Computed values

crystal & symmetry & case & theory & result \\
\hline
NiAs-type TiSe & P63/mmc & - & vdW-DF3-opt1 & lowest zone-centre optic mode frequency (negative when imaginary) 172.8 cm⁻¹ \\
ZnTiF6 (zinc fluorotitanate) & Fm-3m, #225 & +3% equibiaxial strain in (001) & r2SCAN & lowest zone-centre optic mode frequency (negative when imaginary) 38.28 cm⁻¹; direction-averaged optical dielectric constant 2.335; zero-frequency electronic refractive index (directional average) 1.528; Δn (n_e − n_o) -0.006 \\